[DFT (r2SCAN)] C15 LuNi2: energy above hull = 0.0 meV/atom, cohesive energy = 5.01 eV/atom, states at Fermi level = 0.57 per eV per atom, unenhanced Sommerfeld coefficient = 3.99 mJ/(mol K²), density = 11.31 g/cm³
[PBEsol+DMFT] Y3PdAg2 (space group No. 123): electronic heat capacity coefficient γ = 11.268 mJ/(mol K²)
[DFT (r2SCAN)] AgBiO(AsO4) (space group No. 15): energy above hull = 90 meV/atom, cohesive energy = 3.80 eV/atom, states at Fermi level = 0.16 per eV per atom, unenhanced Sommerfeld coefficient = 3.04 mJ/(mol K²), density = 6.55 g/cm³, formation energy with spin-orbit coupling = -0.956 eV/atom
[DFT (r2SCAN)] Y2NiAl6Si4 (space group No. 166): energy above hull = 0.0 meV/atom, cohesive energy = 4.55 eV/atom, states at Fermi level = 0.21 per eV per atom, unenhanced Sommerfeld coefficient = 6.5 mJ/(mol K²), density = 3.46 g/cm³